Simulation summary

| compound | space group | functional | average volume per atom [Å³/atom] |
|---|---|---|---|
| NiCr3O6 | P-1, triclinic | r²SCAN+U | 9.7 |
| Mg3SnS4 | P4/mmm, tetragonal | r²SCAN+SOC | 19.7 |